With MACE-MPA-0 (machine-learned potential), we obtain for TiPtCo2Si4 in Pm, No. 6 a cell volume V of 107.8 Å³ and a number of formula units Z of 1.

With r2SCAN+SOC, we obtain for VGe2 in I4/mmm, No. 139 a cell volume V of 86.83 Å³ and a number of formula units Z of 2.

Calculations on AuAs3O8 in C2/m with r²SCAN (remark: doubtful: two programs disagree under PBEsol) yield a cell volume V of 346.5 Å³ and a number of formula units Z of 2.

Calculations on Li2WSi2O7 in P-1, No. 2 with r2SCAN+U yield a cell volume V (24 atoms) of 264.5 Å³.

Calculations on Ac2CdAs2P2 in P21, No. 4 with r²SCAN yield a cell volume V (14 atoms) of 378.8 Å³.

With PBE+U, we obtain for CsAlCrO4 in Imm2, No. 44 a cell volume V (Z = 4) of 518.6 Å³.

With PET-OMat-S (machine-learned potential), we obtain for MgCd3Zn3Se7 in R3m, No. 160 a cell volume V (hexagonal axes) of 1123 Å³, a number of formula units Z of 3 and a volume per atom of 26.73 Å³.

With HSE, we obtain for TaV2Ni6Zn3 in Cmmm a cell volume V (Z = 2) of 289.7 Å³.